1. SnNa₄KSb₃ [P2₁/c]: r2SCAN+rVV10 minimum Sn–Sb interatomic distance 2.81 Å, minimum Na–Sb interatomic distance 3.10 Å, minimum K–Sb interatomic distance 3.43 Å
2. ZnRh5S8 [F-43m]: r²SCAN minimum Rh–S interatomic distance 2.34 Å, minimum Zn–S interatomic distance 2.35 Å
3. Ni₃Ca₂Si₂ [Pmma]: r²SCAN minimum Ni–Si interatomic distance 2.25 Å, minimum Ca–Ni interatomic distance 2.76 Å, minimum Ca–Si interatomic distance 3.08 Å
4. SnMgBaAs₂ [Cmc2₁]: r2SCAN+rVV10 minimum Mg–As interatomic distance 2.63 Å, minimum Sn–As interatomic distance 2.74 Å, minimum Ba–As interatomic distance 3.27 Å
5. MnMgTeO₆ [P312]: r2SCAN+U minimum Mn–O interatomic distance 1.90 Å, minimum Te–O interatomic distance 1.92 Å, minimum Mg–O interatomic distance 2.15 Å
6. Ti₂GdO₅ [Pbam]: r2SCAN+U minimum Ti–O interatomic distance 1.75 Å, minimum Gd–O interatomic distance 2.34 Å
7. MoAgRbO₄ [P2₁/m]: r²SCAN minimum Mo–O interatomic distance 1.77 Å, minimum Ag–O interatomic distance 2.25 Å, minimum Rb–O interatomic distance 2.87 Å
8. Ba4CuAg3 [Pmm2]: r²SCAN minimum Cu–Ag interatomic distance 2.81 Å, closest Ag–Ag contact distance 2.94 Å, minimum Ba–Cu interatomic distance 3.33 Å, minimum Ba–Ag interatomic distance 3.36 Å
9. CrIn₂GeSe₆ [C2/c]: r2SCAN+rVV10 minimum Cr–Se interatomic distance 2.52 Å, minimum In–Se interatomic distance 2.56 Å, minimum Ge–Se interatomic distance 2.61 Å
10. CrCuTl₂Se₄ [C2/c]: r2SCAN+rVV10 minimum Cr–Se interatomic distance 2.27 Å, minimum Cu–Se interatomic distance 2.40 Å, minimum Tl–Se interatomic distance 3.20 Å
11. C6H10NNaO9S [P-1]: r2SCAN+rVV10 minimum O–H interatomic distance 0.97 Å, minimum C–H interatomic distance 1.08 Å, minimum O–N interatomic distance 1.22 Å, minimum C–O interatomic distance 1.32 Å, closest C–C contact distance 1.37 Å, minimum O–S interatomic distance 1.44 Å
12. Rb3YNb2O8 [P-3m1]: r²SCAN minimum Nb–O interatomic distance 1.79 Å, minimum Y–O interatomic distance 2.27 Å, minimum Rb–O interatomic distance 2.66 Å
13. ScSbO4 [C2/c]: r²SCAN minimum Sb–O interatomic distance 1.92 Å, minimum Sc–O interatomic distance 2.08 Å
14. Y3MgIn2 [P4/mmm]: r²SCAN minimum Y–In interatomic distance 3.23 Å, minimum Y–Mg interatomic distance 3.25 Å
15. Sn₂Al₃PtY₃ [P6̄2m]: r²SCAN minimum Pt–Al interatomic distance 2.69 Å, minimum Y–Pt interatomic distance 2.90 Å, minimum Al–Sn interatomic distance 2.91 Å
16. Rb3K3Bi2 [P3m1]: r2SCAN+rVV10 minimum K–Bi interatomic distance 3.57 Å, minimum Rb–K interatomic distance 3.65 Å, minimum Rb–Bi interatomic distance 3.66 Å
17. IrRhNiTa [Pmmm]: r²SCAN minimum Ni–Rh interatomic distance 2.68 Å, minimum Ta–Ir interatomic distance 2.68 Å
18. MoCuO₄ [P2₁/c]: r²SCAN minimum Mo–O interatomic distance 1.71 Å, minimum Cu–O interatomic distance 1.88 Å
19. BiPb₂LiO₄ [Pmmn]: r2SCAN+rVV10 minimum Li–O interatomic distance 1.99 Å, minimum Bi–O interatomic distance 2.12 Å, minimum Pb–O interatomic distance 2.17 Å
20. Sc3Rh [Pnma]: r²SCAN minimum Sc–Rh interatomic distance 2.58 Å
21. fluorite-type SrCl2 [Fm-3m]: r2SCAN+rVV10 minimum Sr–Cl interatomic distance 3.01 Å
22. RuAuTe₄ [P2/m]: r2SCAN+rVV10 minimum Ru–Te interatomic distance 2.65 Å, minimum Au–Te interatomic distance 2.70 Å
23. Sn₃GaAg₄Ba₂ [P4̄m2]: r²SCAN minimum Ag–Ga interatomic distance 2.79 Å, minimum Ag–Sn interatomic distance 2.79 Å, minimum Ba–Sn interatomic distance 3.64 Å
24. Sn₂CeS₄ [Cmcm]: r²SCAN minimum Sn–S interatomic distance 2.75 Å, minimum Ce–S interatomic distance 2.80 Å